First-principles data

crystal & space group & theory & result \\
\hline
tungsten difluoride dioxide (WO$_{2}$F$_{2}$) & No. 9 & r2SCAN+rVV10 & density 5.88 g/cm³; cohesive energy 5.77 eV/atom \\
Ti$_{3}$CN & No. 12 & r2SCAN meta-GGA & density 4.82 g/cm³; cohesive energy 6.61 eV/atom; states at Fermi level 0.34 per eV per atom \\